Simulation summary

Conduction-band electrons in orthorhombic Ba2SrS3 in #71 was studied in r2SCAN with spin–orbit coupling, where its thermopower at 600 K for a doping level of 1e+18 cm⁻³ equals -591 μV/K, its thermopower at 600 K for a doping level of 1e+19 cm⁻³ equals -394 μV/K, its thermopower at 600 K for a doping level of 1e+20 cm⁻³ equals -204 μV/K and its thermopower at 600 K for a doping level of 1e+21 cm⁻³ equals -63 μV/K.
Within r2SCAN, orthorhombic HfNiSi in #62 is found to have a ΔHf of -0.9 eV atom⁻¹.
Within PBEsol, rhombohedral ordered In0.4Ga0.2Al0.4Sb in #160 (at 2 GPa) is found to have a lowest optical-branch frequency at the BZ center (negative for an imaginary mode) of 25.00 cm^-1.
monoclinic CaFeSi2O6 in #15 was studied in r2SCAN+D3, where its single-crystal elastic constant C33 equals 265 GPa, its single-crystal elastic constant C44 equals 65.5 GPa and its single-crystal elastic constant C66 equals 46.5 GPa.
Measurements on BPN3H9 (P21/c) find a density of 1.13 g/cm³ (single crystal, X-ray density, X-ray diffraction). Within r2SCAN+rVV10, BPN3H9 in P21/c is found to have a ΔE_hull of 88 meV per atom, an E_coh per atom of 3.56 eV atom⁻¹ and a volumetric mass density of 1.26 g/cm³.
Within r2SCAN, tetragonal ScMg2Bi in #123 is found to have a worst-axis ρ0λ of 12.2 ×10⁻¹⁶ Ω m².
Within r2SCAN, monoclinic C8H7AsO2 in #4 is found to have an average high-frequency dielectric constant of 3.070 and a long-wavelength index of refraction (isotropic average) of 1.752.
CaCr2O4 in Pnma was studied in r2SCAN+U, where its mean vibrational wavenumber of the Ca sublattice equals 251 cm^-1, its mean vibrational wavenumber of the Cr sublattice equals 316 cm^-1 and its mean vibrational wavenumber of the O sublattice equals 469 cm^-1.